Within HSE06+SOC, holes in rhombohedral SrSiF6 (R-3m, no. 166) is found to have a thermopower S with 1e+18 carriers/cm³ at 900 K of 779 μV K⁻¹, a thermopower S with 1e+19 carriers/cm³ at 900 K of 580 μV K⁻¹, a thermopower S with 1e+20 carriers/cm³ at 900 K of 383 μV K⁻¹ and a thermopower S with 1e+21 carriers/cm³ at 900 K of 191 μV K⁻¹.

Electrons in Ba3SrCa2Te6 (C2/m) was studied in HSE06+SOC, where its thermopower S with 1e+18 carriers/cm³ at 900 K equals -624 μV K⁻¹, its thermopower S with 1e+19 carriers/cm³ at 900 K equals -426 μV K⁻¹, its thermopower S with 1e+20 carriers/cm³ at 900 K equals -233 μV K⁻¹ and its thermopower S with 1e+21 carriers/cm³ at 900 K equals -79 μV K⁻¹.

Within r2SCAN+SOC, holes in tetragonal ordered SrSe0.5S0.5 (P4/mmm, no. 123) is found to have a thermopower S with 1e+18 carriers/cm³ at 900 K of 688 μV K⁻¹, a thermopower S with 1e+19 carriers/cm³ at 900 K of 490 μV K⁻¹, a thermopower S with 1e+20 carriers/cm³ at 900 K of 298 μV K⁻¹ and a thermopower S with 1e+21 carriers/cm³ at 900 K of 145 μV K⁻¹.

Within r2SCAN+SOC, electrons in trigonal Ho2O2Se (P-3m1, no. 164) is found to have a thermopower S with 1e+18 carriers/cm³ at 900 K of -650 μV K⁻¹, a thermopower S with 1e+19 carriers/cm³ at 900 K of -452 μV K⁻¹, a thermopower S with 1e+20 carriers/cm³ at 900 K of -260 μV K⁻¹ and a thermopower S with 1e+21 carriers/cm³ at 900 K of -104 μV K⁻¹.

Electrons in hexagonal Li2CuAs (P6_3/mmc, no. 194) was studied in HSE06+SOC, where its thermopower S with 1e+18 carriers/cm³ at 900 K equals 45 μV K⁻¹, its thermopower S with 1e+19 carriers/cm³ at 900 K equals 44 μV K⁻¹, its thermopower S with 1e+20 carriers/cm³ at 900 K equals 30 μV K⁻¹ and its thermopower S with 1e+21 carriers/cm³ at 900 K equals -36 μV K⁻¹.

Holes in monoclinic Ba2SrAl2As4 (C2/m, no. 12) was studied in r2SCAN+SOC (remark: The undoped crystal's own electrons and holes change the coefficient by 10 μV/K or more up to 10¹⁸ per cm³ at 600 K and up to 10¹⁹ at 900 K, and the second set's often at heavier doping and lower temperature too. Those values, of which some even have their sign reversed, hang on the gap, and on giving electrons and holes the same relaxation time. r2SCAN usually makes a gap too narrow. HSE06 gives these bands a gap of 0.76 eV), where its thermopower S with 1e+18 carriers/cm³ at 900 K equals -96 μV K⁻¹, its thermopower S with 1e+19 carriers/cm³ at 900 K equals 267 μV K⁻¹, its thermopower S with 1e+20 carriers/cm³ at 900 K equals 278 μV K⁻¹ and its thermopower S with 1e+21 carriers/cm³ at 900 K equals 106 μV K⁻¹.

Electrons in monoclinic RuPSe (P2_1/c, no. 14) was studied in HSE06+SOC, where its thermopower S with 1e+18 carriers/cm³ at 900 K equals -88 μV K⁻¹, its thermopower S with 1e+19 carriers/cm³ at 900 K equals -491 μV K⁻¹, its thermopower S with 1e+20 carriers/cm³ at 900 K equals -325 μV K⁻¹ and its thermopower S with 1e+21 carriers/cm³ at 900 K equals -156 μV K⁻¹.

Within r2SCAN+SOC, holes in monoclinic NaSH (P2_1/m, no. 11) is found to have a thermopower S with 1e+18 carriers/cm³ at 900 K of 823 μV K⁻¹, a thermopower S with 1e+19 carriers/cm³ at 900 K of 625 μV K⁻¹, a thermopower S with 1e+20 carriers/cm³ at 900 K of 427 μV K⁻¹ and a thermopower S with 1e+21 carriers/cm³ at 900 K of 232 μV K⁻¹.

Holes in tetragonal Ba3In2O5Cl2 (I4/mmm, no. 139) was studied in HSE06+SOC, where its thermopower S with 1e+18 carriers/cm³ at 900 K equals 651 μV K⁻¹, its thermopower S with 1e+19 carriers/cm³ at 900 K equals 453 μV K⁻¹, its thermopower S with 1e+20 carriers/cm³ at 900 K equals 255 μV K⁻¹ and its thermopower S with 1e+21 carriers/cm³ at 900 K equals 76 μV K⁻¹.

Electrons in tetragonal Ba5OSe4 (I4, no. 79) was studied in r2SCAN+SOC, where its thermopower S with 1e+18 carriers/cm³ at 900 K equals -662 μV K⁻¹, its thermopower S with 1e+19 carriers/cm³ at 900 K equals -464 μV K⁻¹, its thermopower S with 1e+20 carriers/cm³ at 900 K equals -270 μV K⁻¹ and its thermopower S with 1e+21 carriers/cm³ at 900 K equals -102 μV K⁻¹.

Electrons in tetragonal TlSn2Br5 (I4/mcm, no. 140) was studied in HSE06+SOC, where its thermopower S with 1e+18 carriers/cm³ at 900 K equals -638 μV K⁻¹, its thermopower S with 1e+19 carriers/cm³ at 900 K equals -440 μV K⁻¹, its thermopower S with 1e+20 carriers/cm³ at 900 K equals -250 μV K⁻¹ and its thermopower S with 1e+21 carriers/cm³ at 900 K equals -105 μV K⁻¹.

Within r2SCAN+SOC, holes in 4H-SnS2 (P6_3mc, no. 186) is found to have a thermopower S with 1e+18 carriers/cm³ at 900 K of 840 μV K⁻¹, a thermopower S with 1e+19 carriers/cm³ at 900 K of 644 μV K⁻¹, a thermopower S with 1e+20 carriers/cm³ at 900 K of 447 μV K⁻¹ and a thermopower S with 1e+21 carriers/cm³ at 900 K of 254 μV K⁻¹.

Within HSE06+SOC, holes in monoclinic AuGeP (C2, no. 5) is found to have a thermopower S with 1e+18 carriers/cm³ at 900 K of 192 μV K⁻¹, a thermopower S with 1e+19 carriers/cm³ at 900 K of 426 μV K⁻¹, a thermopower S with 1e+20 carriers/cm³ at 900 K of 268 μV K⁻¹ and a thermopower S with 1e+21 carriers/cm³ at 900 K of 116 μV K⁻¹.

Holes in vimsite (CaB2O2(OH)4) was studied in HSE06+SOC, where its thermopower S with 1e+18 carriers/cm³ at 900 K equals 830 μV K⁻¹, its thermopower S with 1e+19 carriers/cm³ at 900 K equals 631 μV K⁻¹, its thermopower S with 1e+20 carriers/cm³ at 900 K equals 433 μV K⁻¹ and its thermopower S with 1e+21 carriers/cm³ at 900 K equals 236 μV K⁻¹.

Electrons in tetradymite-type Bi2Te2Se was studied in r2SCAN+SOC (remark: The undoped crystal's own electrons and holes change the coefficient by 10 μV/K or more up to 10¹⁸ per cm³ at 300 K, up to 10¹⁹ at 600 K and up to 10²⁰ at 900 K, and the second set's often at heavier doping and lower temperature too. Those values hang on the gap, and on giving electrons and holes the same relaxation time. r2SCAN usually makes a gap too narrow. HSE06 gives these bands a gap of 0.27 eV), where its thermopower S with 1e+19 carriers/cm³ at 900 K equals -61 μV K⁻¹ and its thermopower S with 1e+20 carriers/cm³ at 900 K equals -129 μV K⁻¹.

Within r2SCAN+SOC, electrons in rhombohedral SrHfO3 (R-3c, no. 167) is found to have a thermopower S with 1e+18 carriers/cm³ at 900 K of -676 μV K⁻¹, a thermopower S with 1e+19 carriers/cm³ at 900 K of -479 μV K⁻¹, a thermopower S with 1e+20 carriers/cm³ at 900 K of -288 μV K⁻¹ and a thermopower S with 1e+21 carriers/cm³ at 900 K of -133 μV K⁻¹.

Within r2SCAN+SOC, electrons in orthorhombic Ba2MgAsP (Cmc2_1, no. 36) is found to have a thermopower S with 1e+18 carriers/cm³ at 900 K of -575 μV K⁻¹, a thermopower S with 1e+19 carriers/cm³ at 900 K of -385 μV K⁻¹, a thermopower S with 1e+20 carriers/cm³ at 900 K of -205 μV K⁻¹ and a thermopower S with 1e+21 carriers/cm³ at 900 K of -97 μV K⁻¹.

Electrons in rhombohedral Sr3In(BO3)3 (R-3, no. 148) was studied in HSE06+SOC, where its thermopower S with 1e+18 carriers/cm³ at 900 K equals -567 μV K⁻¹, its thermopower S with 1e+19 carriers/cm³ at 900 K equals -370 μV K⁻¹, its thermopower S with 1e+20 carriers/cm³ at 900 K equals -183 μV K⁻¹ and its thermopower S with 1e+21 carriers/cm³ at 900 K equals -41 μV K⁻¹.

Electrons in monoclinic ordered GeSe0.5S1.5 (Cm, no. 8) was studied in r2SCAN+SOC, where its thermopower S with 1e+18 carriers/cm³ at 900 K equals -580 μV K⁻¹, its thermopower S with 1e+19 carriers/cm³ at 900 K equals -384 μV K⁻¹, its thermopower S with 1e+20 carriers/cm³ at 900 K equals -199 μV K⁻¹ and its thermopower S with 1e+21 carriers/cm³ at 900 K equals -91 μV K⁻¹.

Electrons in BiAlO3 (Pcca) was studied in HSE06+SOC, where its thermopower S with 1e+18 carriers/cm³ at 900 K equals -528 μV K⁻¹, its thermopower S with 1e+19 carriers/cm³ at 900 K equals -331 μV K⁻¹ and its thermopower S with 1e+20 carriers/cm³ at 900 K equals -152 μV K⁻¹.

Holes in Ba4SeS3 (Cmmm) was studied in r2SCAN+SOC, where its thermopower S with 1e+18 carriers/cm³ at 900 K equals 785 μV K⁻¹, its thermopower S with 1e+19 carriers/cm³ at 900 K equals 586 μV K⁻¹, its thermopower S with 1e+20 carriers/cm³ at 900 K equals 390 μV K⁻¹ and its thermopower S with 1e+21 carriers/cm³ at 900 K equals 206 μV K⁻¹.

Electrons in orthorhombic BaCeO3 (Imma, no. 74) was studied in r2SCAN+SOC (remark: The electrons are so heavy that they may hop rather than move in bands, which the calculation assumes), where its thermopower S with 1e+18 carriers/cm³ at 900 K equals -1027 μV K⁻¹, its thermopower S with 1e+19 carriers/cm³ at 900 K equals -829 μV K⁻¹, its thermopower S with 1e+20 carriers/cm³ at 900 K equals -631 μV K⁻¹ and its thermopower S with 1e+21 carriers/cm³ at 900 K equals -434 μV K⁻¹.

Electrons in orthorhombic SnB2S4 (Cccm, no. 66) was studied in r2SCAN+SOC, where its thermopower S with 1e+18 carriers/cm³ at 900 K equals -736 μV K⁻¹, its thermopower S with 1e+19 carriers/cm³ at 900 K equals -538 μV K⁻¹, its thermopower S with 1e+20 carriers/cm³ at 900 K equals -342 μV K⁻¹ and its thermopower S with 1e+21 carriers/cm³ at 900 K equals -155 μV K⁻¹.

Electrons in CaY2F8 (Fmm2) was studied in HSE06+SOC, where its thermopower S with 1e+18 carriers/cm³ at 900 K equals -574 μV K⁻¹, its thermopower S with 1e+19 carriers/cm³ at 900 K equals -377 μV K⁻¹, its thermopower S with 1e+20 carriers/cm³ at 900 K equals -190 μV K⁻¹ and its thermopower S with 1e+21 carriers/cm³ at 900 K equals -58 μV K⁻¹.